Formula, Space group, Functional, Result
Ac3Sn, Pm-3m, PBEsol, clean-limit coherence length 130 nm; product λ⟨ω²⟩ of EPC constant and mean square phonon frequency 51 meV²; spread of SC gap Δ(k) over the FS 24 %; intrinsic London penetration depth 59 nm; logarithmically averaged phonon energy ħω_log 7.5 meV
IrCd4, Im-3m, PBEsol, clean-limit coherence length 674 nm; product λ⟨ω²⟩ of EPC constant and mean square phonon frequency 51 meV²; intrinsic London penetration depth 60 nm; logarithmically averaged phonon energy ħω_log 8.3 meV
La3Al, Pm-3m, PBEsol, clean-limit coherence length 16 nm; product λ⟨ω²⟩ of EPC constant and mean square phonon frequency 124 meV²; spread of SC gap Δ(k) over the FS 20 %; intrinsic London penetration depth 72 nm; logarithmically averaged phonon energy ħω_log 7.4 meV